DFT (r2SCAN) run on monoclinic Sc2GeO5 in #15 finished: cell volume (96 atoms) = 1218 Å³
rSCAN run on tetragonal AlTa4Ge in #97 finished: volume of the conventional unit cell (12 atoms) = 202.4 Å³
hybrid DFT (HSE06) run on Ru7Rh2 in P-31m finished: unit cell volume (9 atoms) = 119.7 Å³
DFT (PBEsol) run on cubic Co3Cr in #221 (remark: doubtful) finished: unit cell volume (4 atoms) = 41.01 Å³